DFT results

Sc2ZrAlN (space group P4/mmm) was studied in DFT (r2SCAN), where its density of states within about 0.2 eV of the Fermi level equals 0.498 states/eV per atom, its Drude plasma energy (mean over directions) equals 3.768 eV, its Drude plasma energy (in the basal plane) equals 3.509 eV, its Drude plasma energy (along c) equals 4.238 eV, its resistivity times mean free path, ρλ (mean over directions) equals 15.54 10⁻¹⁶ Ω m² and its resistivity times mean free path, ρλ (in the basal plane) equals 17.39 10⁻¹⁶ Ω m².
CuAg (space group #129) was studied in hybrid DFT (HSE06), where its calculated band gap equals 0.00 eV.
Within r2SCAN+rVV10, FeC3O3S (space group #2) is found to have a shear modulus of 5 GPa and a Young's modulus of 14 GPa.
Electron carriers in V2Mo2O11 (space group #166) was studied in HSE06 with spin–orbit coupling, where its Seebeck coefficient at 600 K (doping 1e+18 per cm³) equals -659 μV/K, its Seebeck coefficient at 600 K (doping 1e+19 per cm³) equals -462 μV/K, its Seebeck coefficient at 600 K (doping 1e+20 per cm³) equals -276 μV/K and its Seebeck coefficient at 600 K (doping 1e+21 per cm³) equals -141 μV/K.